Calculated properties

When lithium silver rhodium bromide (LiAg₂RhBr₆) (space group R3) is calculated with r2SCAN+rVV10, the conventional cell volume (hexagonal axes, 30 atoms) is 753.3 Å³ and the volume per atom is 25.11 Å³.
We ran MACE-MPA-0 (machine-learned potential) on strontium zirconium niobium oxide (Sr₂ZrNbO₆) (space group P4/m) and found that its conventional cell volume (10 atoms) is 139.6 Å³.
When titanium gold antimonide (Ti₃AuSb₅) (space group P-1) is calculated with r2SCAN+rVV10, the conventional cell volume (Z = 8) is 1502 Å³.
When copper rhenium chloride (Cu₂ReCl₆) (space group P2₁/c) is calculated with r2SCAN+rVV10, the conventional cell volume (18 atoms) is 383.8 Å³.
We ran r2SCAN+rVV10 on SnBrI (space group Pnma) and found that its conventional cell volume is 410.7 Å³, its number of formula units Z is 4 and its volume per atom is 34.22 Å³.
When CuAsSe (space group P-3m1) is calculated with r2SCAN meta-GGA, the conventional cell volume is 128.9 Å³ and the number of formula units Z is 2.
We ran HSE06 hybrid DFT on lithium indium phosphide (LiInP) (space group P6₃/mmc) and found that its conventional cell volume (Z = 4) is 249.7 Å³.
We ran r2SCAN meta-GGA on SrCaZrPbO6 (space group R3) and found that its conventional cell volume (hexagonal axes, 30 atoms) is 421.3 Å³ and its volume per atom is 14.04 Å³.